Simulation summary

Ba4Ca2SnGeTe8 in C2/m | HSE06 | mean separation ⟨d⟩ between tin and its 6 closest neighbors 3.235 Å | mean separation ⟨d⟩ between germanium and its 6 closest neighbors 3.154 Å